Simulation summary

When BaLaMg2In2 (space group P-3m1) is calculated with r²SCAN, the states at the Fermi level is 0.40 per eV per atom. We ran r²SCAN on CaZrRuO6 (space group P-31c) and found that its states at the Fermi level is 0.47 per eV per atom.